First-principles data

Task: estimate the r2SCAN meta-GGA result for ZrTi2C3 (space group P-3m1).
Answer: unscreened plasma energy of free electrons 3.66 eV, least unscreened plasma energy over polarisations 3.60 eV, lowest plasmon 22.15 eV, sunlight absorbed by an opaque piece 50 %, daylight through a 10 nm film 28 % and width of hyperbolic range 0.00 eV

Q: What does r2SCAN+U give for CoRh2IrO8 (space group P2/m)?
A: The unscreened plasma energy of free electrons is 2.22 eV, the least unscreened plasma energy over polarisations is 1.76 eV, the lowest plasmon is 9.96 eV, the sunlight absorbed by an opaque piece is 63 %, the daylight through a 10 nm film is 54 % and the width of hyperbolic range is 0.00 eV.

Task: estimate the r2SCAN meta-GGA result for Ta3Al2C (space group P4132).
Answer: unscreened plasma energy of free electrons 2.20 eV, lowest plasmon 20.04 eV, sunlight absorbed by an opaque piece 45 %, daylight through a 10 nm film 20 % and mean interband ε2 from 800 to 2500 nm 36

Q: What does r2SCAN meta-GGA give for Ti4Co3Ni (space group R-3m)?
A: The unscreened plasma energy of free electrons is 3.35 eV, the lowest plasmon is 8.55 eV, the sunlight absorbed by an opaque piece is 47 %, the daylight through a 10 nm film is 26 %, the width of hyperbolic range is 0.00 eV and the mean interband ε2 from 800 to 2500 nm is 29.

Task: estimate the r2SCAN meta-GGA result for Ir2MnGa (space group Fm-3m).
Answer: unscreened plasma energy of free electrons 4.50 eV, lowest plasmon 20.43 eV, sunlight absorbed by an opaque piece 48 %, daylight through a 10 nm film 23 % and mean interband ε2 from 800 to 2500 nm 20

Q: What does r2SCAN meta-GGA give for Sc6RuGa2 (space group P-62m)?
A: The unscreened plasma energy of free electrons is 2.31 eV, the least unscreened plasma energy over polarisations is 1.34 eV, the lowest plasmon is 13.69 eV, the plasmonic quality −ε1/ε2 at 633 nm is 0.09, the sunlight absorbed by an opaque piece is 45 % and the daylight through a 10 nm film is 37 %.

Q: What does r2SCAN meta-GGA give for ScB12 (space group Fm-3m)?
A: The unscreened plasma energy of free electrons is 5.24 eV, the lowest plasmon is 1.50 eV, the width of clear window above plasmon is 0.00 eV, the sunlight absorbed by an opaque piece is 53 %, the daylight through a 10 nm film is 43 % and the mean interband ε2 from 800 to 2500 nm is 4.4.

Task: estimate the r2SCAN meta-GGA result for MnFeRuSi (space group F-43m).
Answer: unscreened plasma energy of free electrons 3.03 eV, lowest plasmon 20.72 eV, sunlight absorbed by an opaque piece 46 %, daylight through a 10 nm film 19 % and mean interband ε2 from 800 to 2500 nm 32

Q: What does r2SCAN meta-GGA give for G-phase Mg6Ni16Ge7?
A: The unscreened plasma energy of free electrons is 2.43 eV, the plasmonic quality −ε1/ε2 at 633 nm is 0.61, the sunlight absorbed by an opaque piece is 38 %, the daylight through a 10 nm film is 34 % and the mean interband ε2 from 800 to 2500 nm is 50.

Q: What does r2SCAN meta-GGA give for Mg2Au4InSn (space group R-3m)?
A: The unscreened plasma energy of free electrons is 6.48 eV, the least unscreened plasma energy over polarisations is 6.32 eV, the lowest plasmon is 11.34 eV, the plasmonic quality −ε1/ε2 at 633 nm is 1.3, the sunlight absorbed by an opaque piece is 19 % and the daylight through a 10 nm film is 16 %.

Q: What does r2SCAN meta-GGA give for Hf2ZrB6 (space group P6/mmm)?
A: The unscreened plasma energy of free electrons is 4.69 eV, the least unscreened plasma energy over polarisations is 4.56 eV, the lowest plasmon is 21.58 eV, the sunlight absorbed by an opaque piece is 45 %, the daylight through a 10 nm film is 22 % and the width of hyperbolic range is 0.00 eV.

Task: estimate the r2SCAN meta-GGA result for VMn2Co5 (space group I4/mmm).
Answer: unscreened plasma energy of free electrons 2.90 eV, lowest plasmon 15.69 eV, plasmonic quality −ε1/ε2 at 633 nm 0.03, sunlight absorbed by an opaque piece 39 %, daylight through a 10 nm film 14 % and width of hyperbolic range 0.00 eV